Calculations on BiTeS (space group C2/m) with r2SCAN with spin–orbit coupling (remark: The undoped crystal's own electrons and holes change the coefficient by 10 μV/K or more up to 10²⁰ per cm³ at 300 K, up to 10²⁰ at 600 K and up to 10²¹ at 900 K, and the second set's often at heavier doping and lower temperature too. Those values, of which some even have their sign reversed, hang on the overlap, and on giving electrons and holes the same relaxation time. r2SCAN can close a real gap. HSE06 gives these bands no gap) yield an intrinsic conductivity per unit relaxation time (σ/τ) at T = 300 K of 25 ×10¹⁸ per Ω m s, an intrinsic conductivity per unit relaxation time (σ/τ) at T = 600 K of 32 ×10¹⁸ per Ω m s and an intrinsic conductivity per unit relaxation time (σ/τ) at T = 900 K of 42 ×10¹⁸ per Ω m s.